First-principles data

According to r²SCAN, orthorhombic SrZn3 in Pnma has a hyperbolic spectral bandwidth Δ(ħω) of 0.00 eV and an avg. Im ε_inter for λ from 800 to 2500 nm of 50.
According to r²SCAN, orthorhombic BaSr5In6 in Cmmm has a hyperbolic spectral bandwidth Δ(ħω) of 0.00 eV and an avg. Im ε_inter for λ from 800 to 2500 nm of 22.
At the r²SCAN level, monoclinic Mg8IrAg2 in C2/m shows a hyperbolic spectral bandwidth Δ(ħω) of 0.00 eV and an avg. Im ε_inter for λ from 800 to 2500 nm of 46.
At the r²SCAN level, rhombohedral Y2Ir3Zn in R-3m shows a hyperbolic spectral bandwidth Δ(ħω) of 0.00 eV and an avg. Im ε_inter for λ from 800 to 2500 nm of 47.
At the r²SCAN level, tetragonal LaScPt2Al in I-4m2 shows a hyperbolic spectral bandwidth Δ(ħω) of 0.00 eV and an avg. Im ε_inter for λ from 800 to 2500 nm of 38.
According to r²SCAN, rhombohedral LaLuO2 in R-3m has a hyperbolic spectral bandwidth Δ(ħω) of 0.23 eV and an avg. Im ε_inter for λ from 800 to 2500 nm of 32.
According to r²SCAN, tetragonal ErCo2Si2 in I4/mmm has a hyperbolic spectral bandwidth Δ(ħω) of 0.00 eV and an avg. Im ε_inter for λ from 800 to 2500 nm of 32.
According to r²SCAN, tetragonal YPtAsO in P4/nmm has a hyperbolic spectral bandwidth Δ(ħω) of 0.89 eV and an avg. Im ε_inter for λ from 800 to 2500 nm of 10.
According to r²SCAN, V6MoFe in Cmmm has a hyperbolic spectral bandwidth Δ(ħω) of 0.00 eV and an avg. Im ε_inter for λ from 800 to 2500 nm of 52.
At the r²SCAN level, tetragonal Sr2ZnIn8 in P4/mmm shows a hyperbolic spectral bandwidth Δ(ħω) of 0.00 eV and an avg. Im ε_inter for λ from 800 to 2500 nm of 68.
At the r²SCAN level, hexagonal SrPdAg4 in P-6m2 shows a hyperbolic spectral bandwidth Δ(ħω) of 0.00 eV and an avg. Im ε_inter for λ from 800 to 2500 nm of 24.
According to r²SCAN, tetragonal Ba2Ag4InGe3 in P-4m2 has a hyperbolic spectral bandwidth Δ(ħω) of 0.00 eV and an avg. Im ε_inter for λ from 800 to 2500 nm of 30.
At the r²SCAN level, orthorhombic Ba3Au8 in Immm shows a hyperbolic spectral bandwidth Δ(ħω) of 0.00 eV and an avg. Im ε_inter for λ from 800 to 2500 nm of 27.
At the r²SCAN level, orthorhombic Sr2Rh4Sb3 in Cmce shows a hyperbolic spectral bandwidth Δ(ħω) of 0.00 eV and an avg. Im ε_inter for λ from 800 to 2500 nm of 36.
According to r²SCAN, tetragonal Ni6SnAs in P4/mmm has a hyperbolic spectral bandwidth Δ(ħω) of 0.00 eV and an avg. Im ε_inter for λ from 800 to 2500 nm of 49.
At the r²SCAN level, triclinic Mg2In3Ga2 in P-1 shows a hyperbolic spectral bandwidth Δ(ħω) of 0.00 eV and an avg. Im ε_inter for λ from 800 to 2500 nm of 71.
At the r²SCAN level, LaAu4Zn9 in I4/mcm shows a hyperbolic spectral bandwidth Δ(ħω) of 0.00 eV and an avg. Im ε_inter for λ from 800 to 2500 nm of 50.
According to r²SCAN+rVV10, CuAuBi in P-3m1 has a hyperbolic spectral bandwidth Δ(ħω) of 0.00 eV and an avg. Im ε_inter for λ from 800 to 2500 nm of 48.
According to r²SCAN, orthorhombic Sc6IrGa5 in Cmmm has a hyperbolic spectral bandwidth Δ(ħω) of 0.00 eV and an avg. Im ε_inter for λ from 800 to 2500 nm of 40.
According to r²SCAN, rhombohedral Sc4RuPt2 in R-3m has a hyperbolic spectral bandwidth Δ(ħω) of 0.00 eV and an avg. Im ε_inter for λ from 800 to 2500 nm of 23.
At the r²SCAN level, hexagonal SmNiAs in P-6m2 shows a hyperbolic spectral bandwidth Δ(ħω) of 0.00 eV and an avg. Im ε_inter for λ from 800 to 2500 nm of 15.
According to r²SCAN, rhombohedral Cu5Ge2 in R3m has a hyperbolic spectral bandwidth Δ(ħω) of 0.00 eV and an avg. Im ε_inter for λ from 800 to 2500 nm of 27.
At the r²SCAN level, triclinic Mg7Ga2Al2 in P-1 shows a hyperbolic spectral bandwidth Δ(ħω) of 0.00 eV and an avg. Im ε_inter for λ from 800 to 2500 nm of 65.
According to r²SCAN, orthorhombic Sr2Zn2Al in Immm has a hyperbolic spectral bandwidth Δ(ħω) of 0.00 eV and an avg. Im ε_inter for λ from 800 to 2500 nm of 28.
According to r²SCAN, tetragonal La2Rh4CuSn3 in P-4m2 has a hyperbolic spectral bandwidth Δ(ħω) of 0.00 eV and an avg. Im ε_inter for λ from 800 to 2500 nm of 36.
At the r²SCAN level, tetragonal RhAuZn2 in P4/mmm shows a hyperbolic spectral bandwidth Δ(ħω) of 0.00 eV and an avg. Im ε_inter for λ from 800 to 2500 nm of 36.
At the r²SCAN level, orthorhombic In5Ge in Cmmm shows a hyperbolic spectral bandwidth Δ(ħω) of 0.00 eV and an avg. Im ε_inter for λ from 800 to 2500 nm of 79.
According to r²SCAN+rVV10, monoclinic CuPtTe4 in P2/m has a hyperbolic spectral bandwidth Δ(ħω) of 0.00 eV and an avg. Im ε_inter for λ from 800 to 2500 nm of 31.
At the r²SCAN level, orthorhombic YMg4Zn in Pmma shows a hyperbolic spectral bandwidth Δ(ħω) of 0.00 eV and an avg. Im ε_inter for λ from 800 to 2500 nm of 49.
At the r²SCAN level, Ba2PtAuAl4 in Amm2 shows a hyperbolic spectral bandwidth Δ(ħω) of 0.00 eV and an avg. Im ε_inter for λ from 800 to 2500 nm of 28.
According to r²SCAN, Sc2Zn5Sn in Cmcm has a hyperbolic spectral bandwidth Δ(ħω) of 0.00 eV and an avg. Im ε_inter for λ from 800 to 2500 nm of 44.
According to r²SCAN, tetragonal BaZn2Ga2 in P4/nmm has a hyperbolic spectral bandwidth Δ(ħω) of 0.00 eV and an avg. Im ε_inter for λ from 800 to 2500 nm of 23.